## O₇Ru₂W [P2₁]
PET-OMat, harmonic, on a structure that the potential relaxed and DFT didn't results
ratio of the lowest phonon gap's upper edge to its lower (1 if there is no gap) by a learned potential: 1.05
zero-point energy by a learned potential: 72.5 meV per atom
vibrational entropy at 298 K by a learned potential: 169 J/(mol K)

## Bi2RuO5 [Immm]
PET-OMat, harmonic, on a structure that the potential relaxed and DFT didn't results
ratio of the lowest phonon gap's upper edge to its lower (1 if there is no gap) by a learned potential: 1.17
zero-point energy by a learned potential: 56.2 meV per atom
vibrational entropy at 298 K by a learned potential: 190.4 J/(mol K)

## F₃Nb₂O₃ [R-3m]
a learned potential, harmonic, on a structure that the potential relaxed and DFT didn't results
ratio of the lowest phonon gap's upper edge to its lower (1 if there is no gap) by a learned potential: 1
zero-point energy by a learned potential: 59.7 meV per atom
vibrational entropy at 298 K by a learned potential: 168.0 J/(mol K)

## Na5C8S2 [Imm2]
a learned potential, harmonic, on a structure that the potential relaxed and DFT didn't results
ratio of the lowest phonon gap's upper edge to its lower (1 if there is no gap) by a learned potential: 1
zero-point energy by a learned potential: 100.7 meV per atom
vibrational entropy at 298 K by a learned potential: 286 J/(mol K)

## AlB₈ [P-1]
PET-MAD, harmonic, on a structure that the potential relaxed and DFT didn't results
ratio of the lowest phonon gap's upper edge to its lower (1 if there is no gap) by a learned potential: 1.01
zero-point energy by a learned potential: 108.1 meV per atom
vibrational entropy at 298 K by a learned potential: 78.3 J/(mol K)

## Ge₄La₅Y [R3]
PET-OMat, harmonic, on a structure that the potential relaxed and DFT didn't results
ratio of the lowest phonon gap's upper edge to its lower (1 if there is no gap) by a learned potential: 1
zero-point energy by a learned potential: 19.4 meV per atom
vibrational entropy at 298 K by a learned potential: 442 J/(mol K)

## Li2TiS3 [R-3]
PET-MAD, harmonic, on a structure that the potential relaxed and DFT didn't results
ratio of the lowest phonon gap's upper edge to its lower (1 if there is no gap) by a learned potential: 1
zero-point energy by a learned potential: 43.3 meV per atom
vibrational entropy at 298 K by a learned potential: 154.8 J/(mol K)

## Li₆SiTi [P4/nmm]
PET-MAD, harmonic, on a structure that the potential relaxed and DFT didn't results
ratio of the lowest phonon gap's upper edge to its lower (1 if there is no gap) by a learned potential: 1
zero-point energy by a learned potential: 46.1 meV per atom
vibrational entropy at 298 K by a learned potential: 196.0 J/(mol K)

## pseudobrookite ferric titanate (Fe2TiO5)
a learned potential, harmonic, on a structure that the potential relaxed and DFT didn't results
ratio of the lowest phonon gap's upper edge to its lower (1 if there is no gap) by a learned potential: 1
zero-point energy by a learned potential: 70.1 meV per atom
vibrational entropy at 298 K by a learned potential: 137.6 J/(mol K)
observed: standard entropy 37.4 cal/(mol K) (298 K)

## N₄Ti₂Zr [Cmcm]
PET-MAD, harmonic, on a structure that the potential relaxed and DFT didn't results
ratio of the lowest phonon gap's upper edge to its lower (1 if there is no gap) by a learned potential: 1
zero-point energy by a learned potential: 73.5 meV per atom
vibrational entropy at 298 K by a learned potential: 112.7 J/(mol K)

## CaCSbF [Pm]
PET-MAD, harmonic, on a structure that the potential relaxed and DFT didn't results
ratio of the lowest phonon gap's upper edge to its lower (1 if there is no gap) by a learned potential: 1
zero-point energy by a learned potential: 65.2 meV per atom
vibrational entropy at 298 K by a learned potential: 110.0 J/(mol K)

## Ba₂Sc₂Te₅ [Pnma]
PET-MAD, harmonic, on a structure that the potential relaxed and DFT didn't results
ratio of the lowest phonon gap's upper edge to its lower (1 if there is no gap) by a learned potential: 1
zero-point energy by a learned potential: 19.8 meV per atom
vibrational entropy at 298 K by a learned potential: 405.0 J/(mol K)